Simulation summary

compound & symmetry & system & lab value & theory & remark & total magnetic moment per atom [Bohr magnetons per atom] \\
\hline
Ga2AlGe3As3O18 & P312 & - & - & r2SCAN+rVV10 & - & 0.00 \\
NiNF & P-3m1 & - & - & r2SCAN+rVV10 & - & 0.33 \\
Li4GaCr3O8 & P2/m & - & - & r2SCAN+U & - & 0.00 \\
VO[BO2F(OH)] & P-1 & - & - & r2SCAN+U+rVV10 & - & 0.00 \\
V13Mn3 & Amm2 & - & - & r²SCAN & - & 0.00 \\
LiMgCoPb & F-43m & - & - & LDA+SOC & doubtful & 0.00 \\
AgCoSe4 & P2/m & - & - & r²SCAN & - & 0.00 \\
AuNb7S16 & P2/c & - & - & r2SCAN+rVV10 & the magnetic order is undecided & 0.00 \\
lithium peroxide & C2/m & - & - & r²SCAN & - & 0.00 \\
RuVO5 & Pnma & - & - & r2SCAN+rVV10 & - & 0.00 \\
Cs2BaNpSe4 & P2/m & - & - & r2SCAN+rVV10 & - & 0.38 \\
NbP2Se7 & Pmc21 & - & - & r2SCAN+rVV10 & - & 0.00 \\
magnesium chromite & Cmcm & - & - & revTPSS & in its own antiferromagnetic order & 0.00 \\
Sc4SeS2 & R-3m & - & - & r²SCAN & - & 0.00 \\
Fr3MoF7 & P4/mbm & - & - & r2SCAN+U & - & 0.18 \\
Ni12Zn3Ga & P4/mmm & - & - & r²SCAN & - & 0.34 \\
NaTlNbCl6 & P-31c & - & - & r2SCAN+rVV10 & - & 0.11 \\
D019 Ni3In & - & at p = 16 GPa & - & BEEF-vdW & - & 0.11 \\
W2FePt9 & P4/mmm & - & - & LDA (VWN) & - & 0.24 \\
NaGdRuH6 & F-43m & - & - & r²SCAN & - & 0.78 \\
MgMnW2O8 & P-1 & 2 + 2 superlattice & - & r²SCAN & not the ground state & 0.42 \\
CaRu2Ge2 & P4/nmm & - & - & r²SCAN & - & 0.00 \\
Sc6AuGa3 & P21/m & - & - & r²SCAN & - & 0.00 \\
dicobalt boride & I4/mcm & uniaxial [110] strain of +1%, laterally clamped & unstrained Co2B (Al2Cu type, I4/mcm): saturation moment per atom = 0.507 μB (bulk magnetic measurements) & r²SCAN & - & 0.90 \\